r²SCAN gives Ca$_2$CuGa$_7$ (P4mm) an imaginary part of the dielectric constant due to interband transitions at 0.5 eV of 29, an imaginary part of the dielectric constant due to interband transitions at 0.75 eV of 31, an imaginary part of the dielectric constant due to interband transitions at 1 eV of 20, an imaginary part of the dielectric constant due to interband transitions at 1.25 eV of 16, an imaginary part of the dielectric constant due to interband transitions at 1.5 eV of 24 and an imaginary part of the dielectric constant due to interband transitions at 2 eV of 32.
r²SCAN gives CoNiPd$_2$ (P4/mmm) an imaginary part of the dielectric constant due to interband transitions at 3 eV of 11 and an imaginary part of the dielectric constant due to interband transitions at 5 eV of 5.0.
r²SCAN gives LaRh$_4$Sn (F-43m) an imaginary part of the dielectric constant due to interband transitions at 0.5 eV of 114, an imaginary part of the dielectric constant due to interband transitions at 0.75 eV of 58, an imaginary part of the dielectric constant due to interband transitions at 1 eV of 55, an imaginary part of the dielectric constant due to interband transitions at 1.25 eV of 42, an imaginary part of the dielectric constant due to interband transitions at 1.5 eV of 49 and an imaginary part of the dielectric constant due to interband transitions at 2 eV of 26.
r2SCAN+rVV10 predicts that AuTe2Br (Cm) has an imaginary part of the dielectric constant due to interband transitions at 3 eV of 15 and an imaginary part of the dielectric constant due to interband transitions at 5 eV of 6.7.